Calculated properties

## AlCu6Sr (Immm, no. 71)
DFT-r2SCAN results
unit cell volume: 261.0 Å³
number of atoms in the cell: 16

## Gd4Lu3O12Sc (P-1, no. 2)
DFT-PBE results
unit cell volume (Z = 1): 274.9 Å³
volume per atom: 13.74 Å³

## scheelite-type GeO4U
PET-OMat-S+D3(BJ) (machine-learned potential) results
unit cell volume: 290.9 Å³
number of atoms in the cell: 24

## Ni3Fe (I4/mmm)
MACE-MPA-0 (machine-learned potential) results
unit cell volume (8 atoms): 89.41 Å³

## La3NpS8Tl4 (R-3m, no. 166)
r²SCAN+rVV10 results
unit cell volume (hexagonal axes): 1364 Å³
number of atoms in the cell: 48

## S5Te3V2W2 (Pm, no. 6)
r²SCAN+D3(BJ) results
unit cell volume: 248.8 Å³
number of formula units Z: 1

## FeB (Cmcm)
PET-OMat-S (machine-learned potential) results
unit cell volume (8 atoms): 63.74 Å³

## AlRu3Ta2 (P4/mmm, no. 123)
DFT-PBEsol results
unit cell volume: 88.41 Å³
number of atoms in the cell: 6